{"compound": "monoclinic LaAl₃AmO₇", "space_group": "No. 4", "method": "r²SCAN", "ΔE_hull [meV per atom]": 7, "cohesion energy [eV per atom]": 6.43, "crystal density [g/cm3]": 5.85, "ΔHf (incl. SOC) [eV per atom]": -3.344}
{"compound": "orthorhombic Sr₂BiFeO₅", "space_group": "No. 36", "method": "r2SCAN+U", "ΔE_hull [meV per atom]": 78, "crystal density [g/cm3]": 6.12, "ΔHf (incl. SOC) [eV per atom]": -2.189}
{"compound": "orthorhombic La₃AlSe₆", "space_group": "No. 36", "method": "r2SCAN+rVV10", "ΔE_hull [meV per atom]": 24, "cohesion energy [eV per atom]": 5.28, "crystal density [g/cm3]": 5.22}
{"compound": "Bi5FeTi3O15", "space_group": "Cm", "method": "r2SCAN+U", "ΔE_hull [meV per atom]": 24, "crystal density [g/cm3]": 7.80, "ΔHf (incl. SOC) [eV per atom]": -2.039}
{"compound": "cubic CaAgP", "space_group": "No. 216", "method": "r²SCAN", "ΔE_hull [meV per atom]": 98, "cohesion energy [eV per atom]": 3.56, "crystal density [g/cm3]": 4.43}
{"compound": "triclinic Gd(NO₃)₃·6H₂O", "space_group": "No. 2", "method": "r2SCAN+rVV10", "ΔE_hull [meV per atom]": 0.0, "cohesion energy [eV per atom]": 3.98, "crystal density [g/cm3]": 2.56, "measured": "density = 2.332 g/cm³"}
{"compound": "triclinic C₇H₁₃InO₂", "space_group": "No. 2", "method": "r2SCAN+rVV10", "ΔE_hull [meV per atom]": 166, "cohesion energy [eV per atom]": 4.31, "crystal density [g/cm3]": 1.89}
{"compound": "monoclinic Cd₃Ga₂Te₆", "space_group": "No. 5", "method": "r2SCAN+rVV10", "ΔE_hull [meV per atom]": 18, "cohesion energy [eV per atom]": 2.73, "crystal density [g/cm3]": 5.71, "ΔHf (incl. SOC) [eV per atom]": -0.444}
{"compound": "tetragonal C₁₆H₆O₁₀Ti₂", "space_group": "No. 98", "method": "r2SCAN+rVV10", "ΔE_hull [meV per atom]": 183, "cohesion energy [eV per atom]": 6.05, "crystal density [g/cm3]": 1.11}
{"compound": "orthorhombic CsTl₂AgTe₂", "space_group": "No. 26", "method": "r2SCAN+rVV10", "ΔE_hull [meV per atom]": 44, "cohesion energy [eV per atom]": 2.79, "crystal density [g/cm3]": 6.94, "ΔHf (incl. SOC) [eV per atom]": -0.481}
{"compound": "tetragonal lithium silicofluoride", "space_group": "No. 136", "method": "r²SCAN", "ΔE_hull [meV per atom]": 0.0, "cohesion energy [eV per atom]": 4.84, "crystal density [g/cm3]": 3.04, "measured": "Li2SiF6 (hexagonal, P321): density = 2.8 g/cm³"}
{"compound": "cubic Cs₃AsO₃", "space_group": "No. 198", "method": "r2SCAN+rVV10", "ΔE_hull [meV per atom]": 0.0, "cohesion energy [eV per atom]": 3.74, "crystal density [g/cm3]": 4.90}
{"compound": "monoclinic Ca₈Ru₃N₈", "space_group": "No. 12", "method": "r²SCAN", "ΔE_hull [meV per atom]": 52, "cohesion energy [eV per atom]": 4.69, "crystal density [g/cm3]": 3.92}
{"compound": "Bi2SnTe4", "space_group": "Cmcm", "method": "r2SCAN+rVV10", "ΔE_hull [meV per atom]": 69, "cohesion energy [eV per atom]": 2.86, "crystal density [g/cm3]": 7.19, "ΔHf (incl. SOC) [eV per atom]": -0.148, "measured": "Bi2SnTe4 (R-3m): formation enthalpy = -170.5 kJ/mol (298 K, EMF); Bi2SnTe4 (trigonal, R-3m): density = 7.49 g/cm³ (calculated from lattice parameters)"}
{"compound": "monoclinic YBi₃Mo₂O₁₂", "space_group": "No. 15", "method": "r²SCAN", "ΔE_hull [meV per atom]": 0.0, "cohesion energy [eV per atom]": 5.25, "crystal density [g/cm3]": 7.02, "ΔHf (incl. SOC) [eV per atom]": -2.034}
{"compound": "As2OS2", "space_group": "P-1", "method": "r2SCAN+rVV10", "ΔE_hull [meV per atom]": 66, "cohesion energy [eV per atom]": 3.51, "crystal density [g/cm3]": 3.81}
{"compound": "LiTlPbCl4", "space_group": "P21/m", "method": "r2SCAN+rVV10", "ΔE_hull [meV per atom]": 51, "cohesion energy [eV per atom]": 3.30, "crystal density [g/cm3]": 5.07, "ΔHf (incl. SOC) [eV per atom]": -1.467}
{"compound": "monoclinic KTlBe₂Cl₆", "space_group": "No. 15", "method": "r2SCAN+rVV10", "ΔE_hull [meV per atom]": 65, "cohesion energy [eV per atom]": 3.60, "crystal density [g/cm3]": 2.89, "ΔHf (incl. SOC) [eV per atom]": -1.686}
{"compound": "orthorhombic C₅H₄ClNO", "space_group": "No. 43", "method": "r2SCAN+rVV10", "ΔE_hull [meV per atom]": 316, "cohesion energy [eV per atom]": 4.95, "crystal density [g/cm3]": 1.65}
{"compound": "monoclinic KBeInF₄", "space_group": "No. 11", "method": "r2SCAN+rVV10", "ΔE_hull [meV per atom]": 49, "cohesion energy [eV per atom]": 4.51, "crystal density [g/cm3]": 3.74}
{"compound": "monoclinic C₃H₉AlCl₃P", "space_group": "No. 11", "method": "r2SCAN+rVV10", "ΔE_hull [meV per atom]": 0.0, "cohesion energy [eV per atom]": 3.89, "crystal density [g/cm3]": 1.56}
{"compound": "Cs2GdYTe4", "space_group": "P-3m1", "method": "r2SCAN+rVV10", "ΔE_hull [meV per atom]": 0.0, "cohesion energy [eV per atom]": 4.19, "crystal density [g/cm3]": 5.42, "ΔHf (incl. SOC) [eV per atom]": -1.654}
{"compound": "tetragonal LiBiPt₂O₄", "space_group": "No. 129", "method": "r²SCAN", "ΔE_hull [meV per atom]": 0.0, "cohesion energy [eV per atom]": 4.46, "crystal density [g/cm3]": 10.7, "ΔHf (incl. SOC) [eV per atom]": -1.089}
{"compound": "monoclinic CaAg₂US₄", "space_group": "No. 8", "method": "r²SCAN", "ΔE_hull [meV per atom]": 26, "cohesion energy [eV per atom]": 4.46, "crystal density [g/cm3]": 5.79, "ΔHf (incl. SOC) [eV per atom]": -1.315}